formula; symmetry; case; functional; N_unpaired (q = +1); N_unpaired (q = 0); N_unpaired (q = -1)
Ca2(Se2O5)(SeO3); #2; F replacing O, Wyckoff site 2i, x = 0.25, y = 0.07, z = 0.96; r²SCAN with HSE06 band edges; 0.00; 1; 0.00